Computed values

Formula & Symmetry & Theory & Reflectance dip wavelength [nm] & Reflectance at the dip [%] \\
\hline
monoclinic Fe4Rh & C2/m & r2SCAN & 440 & 52 \\
tetragonal Al2CuIr2PdTi2 & P-4m2 & r2SCAN & 440 & 38 \\